ScSO (space group Cm) was studied in SevenNet-0 (machine-learned potential), where its unit cell volume equals 183.8 Å³, its number of atoms in the cell equals 12 and its volume per atom equals 15.32 Å³. Within r²SCAN+rVV10, OsBaCl6 (space group R-3m) is found to have a unit cell volume (hexagonal axes, Z = 3) of 605.0 Å³. WMo2 (space group Cmmm) was studied in PBEsol, where its unit cell volume equals 185.3 Å³ and its number of formula units Z equals 4. ordered Cs0.25Li0.75F (space group P-62c) was studied in PBE, where its unit cell volume (16 atoms) equals 257.0 Å³. Rh2Ge3S3 (space group R-3) was studied in r2SCAN, where its unit cell volume (hexagonal axes) equals 869.3 Å³ and its number of atoms in the cell equals 48. PdNi2W3Ti6 (space group Immm) was studied in PBEsol, where its unit cell volume (24 atoms) equals 348.7 Å³. Within r2SCAN, OsAs2P2 (space group P2_1/c) is found to have a unit cell volume (10 atoms) of 171.1 Å³. Within r2SCAN, Sn5S2SeTe2 (space group R-3m) is found to have a unit cell volume (hexagonal axes) of 839.8 Å³ and a number of atoms in the cell of 30. AgAu5Zn3 (space group P63/mcm) was studied in r2SCAN, where its unit cell volume (18 atoms) equals 294.8 Å³. Within r2SCAN, CuBr (copper monobromide) (space group P6_3/mmc) is found to have a unit cell volume of 89.04 Å³ and a number of atoms in the cell of 4. Y2AgAu2 (space group P4/mbm) was studied in r2SCAN, where its unit cell volume equals 229.0 Å³, its number of atoms in the cell equals 10 and its volume per atom equals 22.90 Å³. GaInSb2 (space group P3m1) was studied in PET-OMat-S+D3(BJ) (machine-learned potential), where its unit cell volume equals 255.6 Å³ and its number of formula units Z equals 2.